DFT results

compound, theory, remark, Allen-Feldman thermal conductivity at 300 K [W/(m K)], thermal diffusivity at 300 K [mm²/s]
amorphous Ta56Nb44 oxide, r2SCAN+rVV10, a learned potential made the glass; this method failed its lab check; its conductivities tend to be low, 0.684, 0.329
non-crystalline Zn₂₃.₁Ge₇.₇W₇.₇O₆₁.₅, r2SCAN+rVV10, a learned potential made the glass; this method failed its lab check; its conductivities tend to be low, 0.633, 0.262
non-crystalline HZO (Zr:Hf = 80:20), r2SCAN+rVV10, a learned potential made the glass; this method failed its lab check; its conductivities tend to be low, 0.999, 0.397
"non-crystalline arsenic-antimony-tellurium (22 at.% As, 38 at.% Sb and 40 at.% Te)", r2SCAN+rVV10, a learned potential made the glass; this method failed its lab check; its conductivities tend to be low, 0.158, 0.128